DFT results

Task: estimate the N12 result for Hf₅ZrS₃ in #146.
Answer: cell volume V (hexagonal axes, 27 atoms) 503.4 Å³ and volume per atom 18.64 Å³

Q: What does MACE-MPA-0 (machine-learned potential) give for Mg3ZnO4 in P4/mmm?
A: The volume of the conventional unit cell is 78.38 Å³ and the number of formula units Z is 1.

Task: estimate the DFT-r2SCAN result for PmAuSb in #194.
Answer: unit cell volume 306.7 Å³ and number of atoms in the cell 12

Task: estimate the DFT-r2SCAN result for Ba₇CaAl₁₂GeO₂₄ in #160.
Answer: volume of the unit cell (hexagonal axes) 2660 Å³ and number of atoms in the cell 135